DFT results

AgAl2Fe in No. 123 was studied in DFT-r2SCAN, where its interband ε_2 at 3 eV equals 14 and its interband ε_2 at 5 eV equals 12.
Cu2LaZn in No. 62 was studied in DFT-r2SCAN, where its average volume per atom equals 18.3 Å3/atom.
Within DFT-r2SCAN, Ga3Rh4Si in No. 139 is found to have a theoretical energy band gap of 0.00 eV.
ordered Rb1.5Na0.5S in No. 72 was studied in r2SCAN+rVV10, where its V_zz at the Na nucleus equals -0.154 ×10²¹ V/m², its η of the EFG at Na equals 0.42, its abs(C_Q) for Na equals 0.387 MHz, its highest Na NQR frequency equals 0.199 MHz, its V_zz at the S nucleus equals 1.71 ×10²¹ V/m² and its η of the EFG at S equals 0.85.
Ba2Ge2RhRu in No. 115 was studied in DFT-HSE06 (remark: doubtful: it relaxed to a cell whose proportions differ from the given one's by over 8%), where its frequency of the lowest Γ-point optical mode (negative values denote imaginary frequencies) equals 64.01 cm-1.
Y8SnAs3Te4 in R-3m was studied in r2SCAN+rVV10, where its N(E_F) with SOC equals 0.36 per eV per atom.
Ba2InPd2 in No. 15 was studied in DFT-r2SCAN, where its ρλ figure of merit along the worst transport axis equals 92.2 ×10⁻¹⁶ Ω m².
Within DFT-r2SCAN, CaAu5Ga2 in Immm is found to have a volume-normalized absorption cross section of a small nanosphere in water (400–700 nm) of 24 μm²/μm³ and a volume-normalized absorption cross section of a small nanosphere in water (700–1350 nm) of 3.4 μm²/μm³.
Within DFT-r2SCAN, Zr on In's site in amorphous InGaZnO4 (mean over sites, Fermi level at the valence band's top, against ω-Zr and tetragonal In) (remark: the same calculation in HSE06 failed its lab check; a learned potential made the glass) is found to have a formation energy in charge state +1 of -6.70 eV.
Ba2MoNbO6 in No. 225 was studied in r2SCAN+U, where its compression modulus equals 166 GPa.
Within DFT-r2SCAN, Au14SbSn in No. 38 is found to have a 5d-projected electron count per Au site in the occupied bands of 9.7, a gold 5d band centre (filled states only, Fermi level at zero) of -4.34 eV, a 5s-projected electron count per Sn site in the occupied bands of 1.7, a tin 5s band centre (filled states only, Fermi level at zero) of -7.22 eV, a 5p-projected electron count per Sn site in the occupied bands of 2.7 and a tin 5p band centre (filled states only, Fermi level at zero) of -3.62 eV.
ZnSnP2 in Pna21 was studied in r2SCAN+rVV10, with faces that a learned potential relaxed and DFT didn't, where its formation energy of a 5 nm nanoparticle from MLIP-relaxed slabs (no DFT relaxation) equals -0.083 eV atom⁻¹.
HNbSTe in No. 160 was studied in r2SCAN+rVV10, where its electron DOS effective mass equals 2.5 m_0, its conduction-band effective DOS at 300 K equals 9.7e+19 per cm³, its energy separation to the next conduction band equals 0.84 eV, its hole effective mass equals 0.71 m_0, its DOS effective mass m*_DOS (holes) equals 2.4 m_0 and its valence band effective density of states N_v at 300 K equals 9e+19 per cm³.
Within DFT-r2SCAN, Fe5Ga7Y in No. 44 is found to have a formation energy from the elements of -0.27 eV atom⁻¹.
Within DFT-r2SCAN, SrIrFeB2 in I-4m2 is found to have a frequency of the lowest Γ-point optical mode (negative values denote imaginary frequencies) of 94.90 cm-1.
Within DFT-PBEsol, the (100) surface plane of LiO2 (lithium superoxide) in No. 61 (7.7 Å thick layer) is found to have a mean NN distance of 1.543 angstrom, a slab thickness d between the centres of the outermost atoms of 6.508 angstrom and a minimum distance between any two atoms of 1.306 angstrom.
vacancy-ordered double perovskite Rb2SnCl6 in Fm-3m was studied in DFT-r2SCAN, where its frequency of the lowest Γ-point optical mode (negative values denote imaginary frequencies) equals 28.61 cm-1, its mean high-frequency relative permittivity equals 2.737, its long-wavelength refractive index n_∞ averaged over polarisation directions equals 1.655 and its n_e − n_o equals 0.000. In the lab, it shows a refractive index of 1.658 (at 589 nm).
ZrGe2 (zirconium digermanide) in No. 180 was studied in SevenNet-0 (machine-learned potential), where its frequency of the lowest Γ-point optical mode (negative values denote imaginary frequencies) equals 76.26 cm-1.
AgNi2Se3 in P-3m1 was studied in DFT-r2SCAN, where its mean atoms-in-molecules (AIM) basin volume for Ag equals 19.9 Å^3, its mean atoms-in-molecules (AIM) basin volume for Ni equals 11.3 Å^3 and its mean atoms-in-molecules (AIM) basin volume for Se equals 22.6 Å^3.
Within r2SCAN+rVV10, C14H12MnN2O6 in No. 14 is found to have a mean atomic spin moment of manganese including its induced spin density of 5 μB.
Mo3Se3Tl in No. 176 was studied in r2SCAN+rVV10, where its unscreened free-electron (Drude) plasma energy equals 1.75 eV, its minimum unscreened plasma energy over polarizations equals 0.14 eV, its lowest plasmon excitation energy equals 0.72 eV, its interband absorption onset energy equals 1.80 eV, its width of the transparent region above the plasmon frequency equals 1.07 eV and its fraction of incident sunlight absorbed by an opaque specimen equals 60 %.
Si2TaZr2 in No. 127 was studied in DFT-HSE06 (remark: doubtful: it includes the strain energy of another functional's geometry), where its formation energy from the elements equals -0.95 eV atom⁻¹.
GaI5Tl4 in No. 79 was studied in r2SCAN+rVV10, where its E_hull equals 56 meV/atom, its crystal binding energy relative to isolated atoms equals 2.58 eV atom⁻¹, its density ρ equals 6.24 g/cm³ and its ΔE_f with SOC equals -0.543 eV atom⁻¹.
RuTm3 in No. 62 was studied in DFT-r2SCAN, where its nearest-neighbour Tm–Ru distance equals 2.66 angstrom.